Simulation summary

orthorhombic GeSCl2 in Pnna, orthorhombic by DFT-r2SCAN => total magnetic moment 0.00 μB per formula unit